Ba(BF4)(PF6) (space group P-62m), electrons by r²SCAN+SOC -> maximum PF/τ at 300 K 3.2 ×10¹⁰ W/(m K² s), maximum PF/τ at 600 K 9.1 ×10¹⁰ W/(m K² s), maximum PF/τ at 900 K 15 ×10¹⁰ W/(m K² s)
A15 V$_3$Co, T = 600 K by r2SCAN -> frequency at which the normalised accumulated lattice thermal conductivity reaches 50% 168 cm^-1, frequency at which the normalised accumulated lattice thermal conductivity reaches 90% 268 cm^-1
Ta$_2$Te (space group #129) by r²SCAN+rVV10 -> average interband contribution to Im(ε) in the 800–2500 nm range 30
Al$_2$(CN$_2$)$_3$(01$\bar{1}$2) surface (space group #167), top layer N, then C, from the bulk band edges by HSE06 -> E$_{vac}$ − E$_{CBM}$ 3.4 eV
Y$_3$Mg$_2$Zn (space group #123) by r2SCAN -> energy width ΔE of the hyperbolic window 0.00 eV, average interband contribution to Im(ε) in the 800–2500 nm range 29
Mg$_3$Sc$_6$Hf$_2$Ti (space group #65) by HISS+SOC -> DOS within ~0.4 eV of E$_F$ 0.655 states/eV per atom, energy of mixing ΔE$_{mix}$ (reference states: MgSc$_2$Hf and MgSc$_2$Ti, both in space group P4/mmm) 7.467 meV/atom
Mn3NiPt4 (space group I4/mmm) by r2SCAN -> 3d-projected electron count per Mn site in the occupied bands 5.5, occupied Mn 3d band centre relative to E$_F$ -3.04 eV, 3d-projected electron count per Ni site in the occupied bands 8.7, occupied Ni 3d band centre relative to E$_F$ -1.98 eV, 5d-projected electron count per Pt site in the occupied bands 9.1, occupied Pt 5d band centre relative to E$_F$ -3.50 eV
Al$_3$PAs$_2$ (space group #44), under biaxial strain of -3% in the (001) plane by GFN1-xTB (tight binding) -> energy relative to the unstrained structure 11.69 meV/atom, average in-plane stress (tensile positive) -3.039 GPa
Hf$_3$CN$_2$ (space group #189), fixed Nb$_3$CN$_2$ cell by PBEsol -> ρ × λ parallel to the c axis 5.998 10⁻¹⁶ Ω m²
RhRuF$_6$ (space group #148) by r2SCAN (remark: without LO-TO splitting) -> top zone-centre optical mode 547 cm^-1
Sc$_6$AsP$_2$Se$_3$ (space group #12) by r2SCAN -> stiffness matrix element C$_{44}$ 86.0 GPa, stiffness matrix element C$_{55}$ 56.4 GPa, stiffness matrix element C$_{66}$ 51.8 GPa, stiffness matrix element C$_{15}$ 15.2 GPa, stiffness matrix element C$_{25}$ -7.4 GPa, stiffness matrix element C$_{35}$ -5.7 GPa
LaRu$_4$B$_4$(130) surface (space group #86) by r2SCAN -> E$_{vac}$ − E$_F$ 4.4 eV